Calculated properties

Ir3RuSb3Te2S3 (R3)
functional: r²SCAN+rVV10
unit-cell volume (hexagonal axes): 701.6 Å³
number of formula units Z: 3

La3ScI4Br4 (Cm)
functional: HSE06+D3(BJ)
unit cell volume: 805.6 Å³
number of formula units Z: 2

SnTi2CdO6 (R3)
functional: DFT-LDA
volume of the conventional unit cell (hexagonal axes): 362.0 Å³
number of atoms in the cell: 30

Li18Si7Ge (P3m1)
functional: PW91
conventional cell volume: 398.3 Å³
number of atoms in the cell: 26

Al6CuPt (P4/mmm)
functional: PET-MAD-S 1.6 (machine-learned potential)
volume of the conventional unit cell: 116.0 Å³
number of atoms in the cell: 8

Pr2(CN2)3 (C2/m)
functional: r2SCAN meta-GGA
conventional cell volume (Z = 2): 319.7 Å³
volume per atom: 14.53 Å³

ScHgO2 (P2/m)
functional: HSE06 hybrid DFT
cell volume: 142.6 Å³
number of formula units Z: 2

rutile titania
functional: PBE+D3(BJ)-ATM
volume of the unit cell: 62.90 Å³
number of atoms in the cell: 6

Sn2Ge3SiN8 (C2/m)
functional: MACE-MPA-0 (machine-learned potential)
unit cell volume: 307.4 Å³
number of formula units Z: 2

InTi2HfB (P4/mmm)
functional: r²SCAN+SOC
volume of the unit cell: 85.84 Å³
number of atoms in the cell: 5
volume per atom: 17.17 Å³

Zn5S2Se2Te (R3m)
functional: r2SCAN meta-GGA
volume of the conventional unit cell (hexagonal axes): 676.3 Å³
number of formula units Z: 3
volume per atom: 22.54 Å³

Co2Fe3Mn9Ge2 (Pm)
functional: GGA-PBEsol
remark: doubtful
cell volume V (16 atoms): 176.9 Å³

Co2MgGe2 (I4/mmm)
functional: r2SCAN meta-GGA
unit-cell volume: 147.0 Å³
number of atoms in the cell: 10

CuIn2O4 (P4/ncc)
functional: r2SCAN meta-GGA
remark: not the ground state
unit-cell volume: 336.9 Å³
number of formula units Z: 4

Li2AgTaSe2S2 (Fmm2)
functional: PET-MAD-S 1.6 (machine-learned potential)
unit-cell volume (32 atoms): 762.4 Å³
volume per atom: 23.83 Å³

IrCuBaAs2 (I-4m2)
functional: DFT-LDA
unit cell volume (Z = 2): 203.2 Å³

BeCsCl3 (Pm-3m)
functional: r²SCAN+rVV10
conventional cell volume (5 atoms): 109.5 Å³

InNaSTe (Cc)
functional: MACE-MPA-0 (machine-learned potential)
cell volume V: 519.3 Å³
number of formula units Z: 4

SnBaO2S (P4/mmm)
functional: GGA-PBEsol
cell volume (Z = 1): 88.66 Å³

Ba4NI5 (I222)
functional: r²SCAN+rVV10
unit cell volume: 896.6 Å³
number of atoms in the cell: 20

Sr3PCl3 (Pm-3m)
functional: GGA-PBEsol
unit-cell volume (7 atoms): 210.8 Å³

ScOI (C2/m)
functional: r²SCAN+D4
unit cell volume (24 atoms): 540.7 Å³
volume per atom: 22.53 Å³

Al6InBN8 (P3m1)
functional: HSE06 hybrid DFT
unit cell volume: 166.9 Å³
number of formula units Z: 1
volume per atom: 10.43 Å³

manganese(II) telluride (P63/mmc)
functional: GGA-PBE
remark: doubtful: it relaxed to a cell whose proportions differ from the given one's by over 8%
unit cell volume: 91.37 Å³
number of formula units Z: 2

LaK3Sb2 (I-42d)
functional: r²SCAN+rVV10
unit cell volume (Z = 4): 1019 Å³

MgFe2O4 (Imma)
functional: RPBE
cell volume (Z = 4): 306.0 Å³

Al2ZnSiN4 (I-42m)
functional: PET-MAD-S 1.6 (machine-learned potential)
conventional cell volume: 165.3 Å³
number of formula units Z: 2
volume per atom: 10.33 Å³

ZrTaGe2Si2 (C2/m)
functional: GGA-PBEsol
volume of the conventional unit cell: 193.9 Å³
number of atoms in the cell: 12
volume per atom: 16.16 Å³

SnMoSe4 (P-6m2)
functional: DFT-LDA
cell volume (6 atoms): 130.4 Å³

Zn3Cd2S5 (Cm)
functional: GGA-PBEsol
unit cell volume: 427.5 Å³
number of formula units Z: 2

CuBiCs2Cl6 (R-3m)
functional: r²SCAN+rVV10
unit cell volume (hexagonal axes, 60 atoms): 1726 Å³

zirconium nickel tin half-Heusler
functional: revPBE
cell volume (Z = 4): 235.2 Å³